DFT results

According to r²SCAN, the (100) surface of NaBeN (Cmce) has a γ_surf of 0.35 J/m2.